{"compound": "Zn2Si2AsP3", "space_group": "C2", "system": "O on As's site, in the growth that favours it most", "method": "r²SCAN with HSE06 band edges", "formation energy with Fermi level in mid gap [eV]": 2.08}